DFT-r2SCAN run on MoO3 (P21212, No. 18) finished: calculated band gap = 2.06 eV [experiment: MoO3 (Pnma): band gap 2.9 eV]
vdW-DF2 run on Ru3CN2 (Amm2) finished: calculated band gap = 0.00 eV
r2SCAN+rVV10 run on C8H15NO2 (P-1, No. 2) finished: calculated band gap = 5.46 eV
DFT-r2SCAN run on HgFe4Ta (F-43m, No. 216) finished: calculated band gap = 0.00 eV
DFT-HSE06 run on Sr4MgRe2O12 (R-3m) finished: calculated band gap = 3.20 eV
DFT-HSE06 run on W2O3 (R-3c, No. 167) finished: calculated band gap = 0.00 eV
r2SCAN+rVV10 run on TlGeSbSe3 (P21/m, No. 11) finished: calculated band gap = 0.71 eV
DFT-r2SCAN run on CrW2 (I4/mmm, No. 139) finished: calculated band gap = 0.00 eV